DFT results

When Co<sub>2</sub>Fe<sub>13</sub> (C2/m, #12) is calculated with r²SCAN, the ħω_p is 5.79 eV, the RMS Fermi velocity is 4.56 ×10⁵ m/s, the ρ·λ is 9.53 ×10⁻¹⁶ Ω m², the minimum plasma energy ħω_p is 5.61 eV, the largest principal plasma frequency is 5.98 eV and the ρλ product along the best axis is 8.88 ×10⁻¹⁶ Ω m². We ran r²SCAN on Ni<sub>2</sub>YbGe<sub>2</sub> (I4/mmm, #139) and found that its ħω_p is 4.61 eV, its RMS Fermi velocity is 3.91 ×10⁵ m/s, its ρ·λ is 9.41 ×10⁻¹⁶ Ω m², its minimum plasma energy ħω_p is 4.42 eV, its largest principal plasma frequency is 4.70 eV and its ρλ product along the best axis is 8.79 ×10⁻¹⁶ Ω m². When Th2CoSi2 (C2/m) is calculated with r²SCAN, the ħω_p is 1.74 eV, the RMS Fermi velocity is 1.78 ×10⁵ m/s, the ρ·λ is 32.2 ×10⁻¹⁶ Ω m², the minimum plasma energy ħω_p is 1.53 eV, the largest principal plasma frequency is 1.94 eV and the ρλ product along the best axis is 26.0 ×10⁻¹⁶ Ω m². When Mn2Pd5Zn (Pbam) is calculated with r²SCAN, the ħω_p is 4.63 eV, the RMS Fermi velocity is 7.16 ×10⁵ m/s, the ρ·λ is 17.3 ×10⁻¹⁶ Ω m², the minimum plasma energy ħω_p is 4.29 eV, the largest principal plasma frequency is 4.89 eV and the ρλ product along the best axis is 15.5 ×10⁻¹⁶ Ω m². When AlGa<sub>6</sub> (P4/mmm, #123) is calculated with r²SCAN, the ħω_p is 9.16 eV, the RMS Fermi velocity is 12.8 ×10⁵ m/s, the ρ·λ is 7.84 ×10⁻¹⁶ Ω m², the minimum plasma energy ħω_p is 8.48 eV, the largest principal plasma frequency is 9.48 eV and the ρλ product along the best axis is 7.27 ×10⁻¹⁶ Ω m². When Rh<sub>3</sub>PdSe<sub>8</sub> (C2/m, #12) is calculated with r2SCAN+rVV10, the ħω_p is 3.96 eV, the RMS Fermi velocity is 4.92 ×10⁵ m/s, the ρ·λ is 16.8 ×10⁻¹⁶ Ω m², the minimum plasma energy ħω_p is 3.45 eV, the largest principal plasma frequency is 4.22 eV and the ρλ product along the best axis is 14.8 ×10⁻¹⁶ Ω m². We ran r²SCAN on Pt<sub>4</sub>RhMn<sub>3</sub> (Cmmm, #65) and found that its ħω_p is 4.32 eV, its RMS Fermi velocity is 4.16 ×10⁵ m/s, its ρ·λ is 12.6 ×10⁻¹⁶ Ω m², its minimum plasma energy ħω_p is 4.06 eV, its largest principal plasma frequency is 4.71 eV and its ρλ product along the best axis is 11.2 ×10⁻¹⁶ Ω m². When Ga<sub>9</sub>Au<sub>2</sub>Sr<sub>3</sub> (Immm, #71) is calculated with r²SCAN, the ħω_p is 4.05 eV, the RMS Fermi velocity is 6.63 ×10⁵ m/s, the ρ·λ is 21.0 ×10⁻¹⁶ Ω m², the minimum plasma energy ħω_p is 3.76 eV, the largest principal plasma frequency is 4.54 eV and the ρλ product along the best axis is 16.8 ×10⁻¹⁶ Ω m². When Sc2Pt6B (R-3m) is calculated with r²SCAN, the ħω_p is 3.39 eV, the RMS Fermi velocity is 4.43 ×10⁵ m/s, the ρ·λ is 21.1 ×10⁻¹⁶ Ω m², the minimum plasma energy ħω_p is 2.71 eV, the largest principal plasma frequency is 4.45 eV and the ρλ product along the best axis is 12.6 ×10⁻¹⁶ Ω m². When Zn<sub>6</sub>Au<sub>3</sub>Ag (P2<sub>1</sub>/m, #11) is calculated with r²SCAN, the ħω_p is 7.32 eV, the RMS Fermi velocity is 11.2 ×10⁵ m/s, the ρ·λ is 10.8 ×10⁻¹⁶ Ω m², the minimum plasma energy ħω_p is 6.65 eV, the largest principal plasma frequency is 8.15 eV and the ρλ product along the best axis is 9.04 ×10⁻¹⁶ Ω m². When KRhUS3 (Cmcm) is calculated with r²SCAN, the ħω_p is 1.59 eV, the RMS Fermi velocity is 2.60 ×10⁵ m/s, the ρ·λ is 55.5 ×10⁻¹⁶ Ω m², the minimum plasma energy ħω_p is 0.06 eV, the largest principal plasma frequency is 2.66 eV and the ρλ product along the best axis is 20.7 ×10⁻¹⁶ Ω m². We ran r²SCAN on PtNiVNb (Pmmm, #47) and found that its ħω_p is 5.77 eV, its RMS Fermi velocity is 5.10 ×10⁵ m/s, its ρ·λ is 8.19 ×10⁻¹⁶ Ω m², its minimum plasma energy ħω_p is 5.69 eV, its largest principal plasma frequency is 5.89 eV and its ρλ product along the best axis is 7.67 ×10⁻¹⁶ Ω m². When Zn<sub>3</sub>Rh<sub>2</sub>Sr<sub>2</sub> (C2/m, #12) is calculated with r²SCAN, the ħω_p is 3.83 eV, the RMS Fermi velocity is 5.27 ×10⁵ m/s, the ρ·λ is 18.5 ×10⁻¹⁶ Ω m², the minimum plasma energy ħω_p is 2.89 eV, the largest principal plasma frequency is 4.46 eV and the ρλ product along the best axis is 14.9 ×10⁻¹⁶ Ω m². We ran r²SCAN on Al<sub>6</sub>Fe<sub>10</sub>B (P-31m, #162) and found that its ħω_p is 3.64 eV, its RMS Fermi velocity is 3.41 ×10⁵ m/s, its ρ·λ is 15.5 ×10⁻¹⁶ Ω m², its minimum plasma energy ħω_p is 3.53 eV, its largest principal plasma frequency is 3.85 eV and its ρλ product along the best axis is 13.1 ×10⁻¹⁶ Ω m². When Y<sub>4</sub>AsPS<sub>2</sub> (P2/m, #10) is calculated with r²SCAN, the ħω_p is 4.76 eV, the RMS Fermi velocity is 8.00 ×10⁵ m/s, the ρ·λ is 18.1 ×10⁻¹⁶ Ω m², the minimum plasma energy ħω_p is 4.62 eV, the largest principal plasma frequency is 4.86 eV and the ρλ product along the best axis is 17.2 ×10⁻¹⁶ Ω m². We ran r²SCAN on La2IrZnIn (P21/m) and found that its ħω_p is 2.85 eV, its RMS Fermi velocity is 3.90 ×10⁵ m/s, its ρ·λ is 25.4 ×10⁻¹⁶ Ω m², its minimum plasma energy ħω_p is 2.35 eV, its largest principal plasma frequency is 3.27 eV and its ρλ product along the best axis is 20.6 ×10⁻¹⁶ Ω m². We ran r2SCAN+rVV10 on AuAgBaSb<sub>2</sub> (I-4m2, #119) and found that its ħω_p is 2.70 eV, its RMS Fermi velocity is 5.61 ×10⁵ m/s, its ρ·λ is 42.0 ×10⁻¹⁶ Ω m², its minimum plasma energy ħω_p is 2.69 eV, its largest principal plasma frequency is 2.71 eV and its ρλ product along the best axis is 40.0 ×10⁻¹⁶ Ω m². When GaZnTi<sub>2</sub> (Fm-3m, #225) is calculated with r²SCAN, the ħω_p is 3.25 eV, the RMS Fermi velocity is 3.28 ×10⁵ m/s, the ρ·λ is 16.0 ×10⁻¹⁶ Ω m² and the current spin polarization is 67 %. When TiV5Sn2 (P-4m2) is calculated with r²SCAN, the ħω_p is 1.60 eV, the RMS Fermi velocity is 1.80 ×10⁵ m/s, the ρ·λ is 37.7 ×10⁻¹⁶ Ω m², the minimum plasma energy ħω_p is 1.53 eV, the largest principal plasma frequency is 1.73 eV and the ρλ product along the best axis is 35.1 ×10⁻¹⁶ Ω m². We ran r²SCAN on AlIr<sub>7</sub> (Fm-3m, #225) and found that its ħω_p is 7.49 eV, its RMS Fermi velocity is 6.76 ×10⁵ m/s and its ρ·λ is 6.48 ×10⁻¹⁶ Ω m². We ran r²SCAN on Ru<sub>5</sub>V<sub>2</sub>Ge (Pbam, #55) and found that its ħω_p is 2.81 eV, its RMS Fermi velocity is 2.75 ×10⁵ m/s, its ρ·λ is 18.7 ×10⁻¹⁶ Ω m², its minimum plasma energy ħω_p is 2.26 eV, its largest principal plasma frequency is 3.25 eV and its ρλ product along the best axis is 13.6 ×10⁻¹⁶ Ω m². When SrLa2YS4 (P2/m) is calculated with r²SCAN, the ħω_p is 4.25 eV, the RMS Fermi velocity is 6.29 ×10⁵ m/s, the ρ·λ is 18.0 ×10⁻¹⁶ Ω m², the minimum plasma energy ħω_p is 4.05 eV, the largest principal plasma frequency is 4.44 eV and the ρλ product along the best axis is 17.0 ×10⁻¹⁶ Ω m². When PtPdLa<sub>2</sub>Ge<sub>4</sub> (Amm2, #38) is calculated with r²SCAN, the ħω_p is 4.06 eV, the RMS Fermi velocity is 6.38 ×10⁵ m/s, the ρ·λ is 20.0 ×10⁻¹⁶ Ω m², the minimum plasma energy ħω_p is 2.70 eV, the largest principal plasma frequency is 4.74 eV and the ρλ product along the best axis is 15.4 ×10⁻¹⁶ Ω m². We ran r²SCAN on Ru<sub>2</sub>HfSc (P4/mmm, #123) and found that its ħω_p is 5.96 eV, its RMS Fermi velocity is 7.42 ×10⁵ m/s, its ρ·λ is 10.8 ×10⁻¹⁶ Ω m², its minimum plasma energy ħω_p is 5.87 eV, its largest principal plasma frequency is 6.01 eV and its ρλ product along the best axis is 10.6 ×10⁻¹⁶ Ω m².